Q: What does r²SCANh give for NdTiNbO$_6$ (Pna2$_1$, no. 33)?
A: The formation energy is -3.4 eV/atom.

Task: estimate the r²SCAN+U result for KNiO2 (C2/m).
Answer: formation energy -1.2 eV/atom

Q: What does r²SCAN+rVV10 give for LiBa$_2$AuBi$_2$ (P$\bar{6}$m2, no. 187)?
A: The formation energy is -1.0 eV/atom.

Task: estimate the r2SCAN result for PdZr$_2$S$_4$ (Cm, no. 8).
Answer: formation energy -1.5 eV/atom

Q: What does r²SCAN+rVV10 give for Ba2AgBi2 (C2/m)?
A: The formation energy is -0.9 eV/atom.

Task: estimate the HSE06 result for Fe2Al3Si (Fd-3m).
Answer: formation energy 0.0 eV/atom

Q: What does r2SCAN give for LiBiW2O8 (P2/c)?
A: The formation energy is -2.2 eV/atom.

Q: What does r²SCAN+rVV10 give for Mg$_3$Hg$_2$Se$_5$ (I$\bar{4}$m2, no. 119)?
A: The formation energy is -1.0 eV/atom.

Task: estimate the MACE-MPA-0 (machine-learned potential) result for Mo$_2$WH$_3$ (Cmcm, no. 63).
Answer: formation energy 0.0 eV/atom

Q: What does r2SCAN give for NiCo$_{16}$FeS$_{16}$ (P4/mmm, no. 123)?
A: The formation energy is -0.4 eV/atom.

Q: What does RPA@r²SCAN give for NaBrF$_2$ (R$\bar{3}$m, no. 166) (remark: doubtful: it includes the strain energy of another functional's geometry)?
A: The formation energy is -1.8 eV/atom.

Task: estimate the PBEsol result for MnFe$_4$Co$_2$Pt (I4/mmm, no. 139).
Answer: formation energy 0.0 eV/atom

Q: What does r²SCAN+SOC give for Ta3Mo3Ge2Si (P-62m)?
A: The formation energy is -0.4 eV/atom.

Task: estimate the RPA@PBEsol result for Ni$_2$CoAl$_3$ (P4/mmm, no. 123) (remark: doubtful: it includes the strain energy of another functional's geometry).
Answer: formation energy -0.6 eV/atom

Q: What does LDA give for MgCd$_4$S$_2$Se$_3$ (R3m, no. 160)?
A: The formation energy is -0.7 eV/atom.

Task: estimate the r²SCAN+U result for Li$_2$VBr$_2$Cl$_2$ (Cmmm, no. 65).
Answer: formation energy -1.7 eV/atom

Task: estimate the r2SCAN result for Rh$_4$GaGe$_3$ (R3, no. 146).
Answer: formation energy -0.5 eV/atom

Task: estimate the r²SCAN+D4 result for Ga$_4$NP$_2$As (Pmm2, no. 25) (remark: doubtful: it includes the strain energy of another functional's geometry).
Answer: formation energy -0.4 eV/atom

Q: What does vdW-DF-cx give for Cs$_2$GeAs$_2$ (Ibam, no. 72)?
A: The formation energy is -0.5 eV/atom.

Q: What does OFR2 give for Y$_2$ZrScP$_2$ (Immm, no. 71)?
A: The formation energy is -1.1 eV/atom.

Q: What does r²SCAN+rVV10 give for Hg$_2$PuCl$_8$ (P$\bar{1}$, no. 2)?
A: The formation energy is -1.4 eV/atom.

Q: What does r2SCAN give for MgAgP (F$\bar{4}$3m, no. 216)?
A: The formation energy is -0.4 eV/atom.

Q: What does SevenNet-0 (machine-learned potential) give for WC-type ZrSe?
A: The formation energy is -1.2 eV/atom.

Q: What does r2SCAN give for Li$_2$SnF$_6$ (P4$_2$/mnm, no. 136)?
A: The formation energy is -3.0 eV/atom.

Q: What does r2SCAN give for V$_3$O (P4$_2$/mnm, no. 136)?
A: The formation energy is -1.1 eV/atom.

Task: estimate the r2SCAN result for Ra$_2$MoO$_4$ (Pnma, no. 62).
Answer: formation energy -2.4 eV/atom

Task: estimate the optB88-vdW result for SrAg$_2$Se$_2$ (P$\bar{3}$m1, no. 164).
Answer: formation energy -1.0 eV/atom

Q: What does r²SCAN+rVV10 give for TiTaBi$_2$ (Cm, no. 8)?
A: The formation energy is -0.1 eV/atom.

Q: What does RPA@r²SCAN give for trigonal HfTaS2Te2 (P3m1)?
A: The formation energy is -1.0 eV/atom.

Q: What does r2SCAN give for ScTiBe$_{10}$ (P6/mmm, no. 191)?
A: The formation energy is -0.2 eV/atom.

Task: estimate the r2SCAN result for Si8GeCSn6 (Cm).
Answer: formation energy 0.3 eV/atom

Task: estimate the r²SCAN+rVV10 result for AuIn$_4$S$_3$ (Pmmn, no. 59).
Answer: formation energy -0.5 eV/atom